First-principles data

AlKO8Ti3 in Cm / DFT-r2SCAN / total magnetic moment per atom 0.00 μB per atom
MgNiO2 in Pmmm, uniaxial [001] strain of -1.5% / DFT-HSE06 / total magnetic moment per atom 0.00 μB per atom
AlMnNiPt in F-43m / DFT-r2SCAN / total magnetic moment per atom 1.19 μB per atom
VTe2 in P63mc, at 0.5 GPa / DFT (LDA) (remark: doubtful) / total magnetic moment per atom 0.00 μB per atom
O8Sc4Ti in Cm / DFT-r2SCAN / total magnetic moment per atom 0.00 μB per atom
Co4FeMn3 in P4/mmm / DFT-r2SCAN / total magnetic moment per atom 2.14 μB per atom
InMn2Ta in P4/mmm, opposite spins on successive (110) layers / DFT-r2SCAN / total magnetic moment per atom 0.00 μB per atom
Ba5Mo2O10 in Cc / r2SCAN+U / total magnetic moment per atom 0.00 μB per atom
FOSb in P4/nmm / r2SCAN+rVV10 / total magnetic moment per atom 0.00 μB per atom
Bi4S2Se in R-3m / DFT (LDA) / total magnetic moment per atom 0.00 μB per atom
Br4InYb in P2/m / r2SCAN+rVV10 / total magnetic moment per atom 0.00 μB per atom
CdGaLa in C2/m / DFT-r2SCAN / total magnetic moment per atom 0.00 μB per atom
Mn2Mo3Pt2Ni3 in P4/mmm / DFT-PBEsol (remark: doubtful: a reported test of magnetic order or of stability may not show what is said of it) / total magnetic moment per atom 0.75 μB per atom
δ-AlHO2 in Pmn2_1 / DFT-HSE06 / total magnetic moment per atom 0.00 μB per atom
tetragonal Heusler FeRh2Sb / PBEsol+SOC / total magnetic moment per atom 0.83 μB per atom [lab value: FeRh2Sb (phase not stated): saturation moment per atom = 0.7 μB (77 K, in 7 kOe)]
B4MoTi in P6/mmm / DFT-r2SCAN / total magnetic moment per atom 0.00 μB per atom
O16P3VZn6 in P1 / PBE0 / total magnetic moment per atom 0.00 μB per atom
WFePt6 in P4/mmm / DFT-HSE06 / total magnetic moment per atom 0.03 μB per atom
La4NO in P4/nmm / DFT-r2SCAN (remark: the magnetic order is undecided) / total magnetic moment per atom 0.12 μB per atom
Fe4Co3PdB4 in Amm2 / DFT-r2SCAN / total magnetic moment per atom 1.14 μB per atom
Fe6TlGe in P4/mmm / DFT-HSE06 / total magnetic moment per atom 2.24 μB per atom
Ti2WN2 in P4/nmm / DFT-r2SCAN / total magnetic moment per atom 0.00 μB per atom
CoGe2Zr in P4/nmm / DFT-r2SCAN / total magnetic moment per atom 0.00 μB per atom
RuScSn2 in I4/mmm / DFT-r2SCAN / total magnetic moment per atom 0.00 μB per atom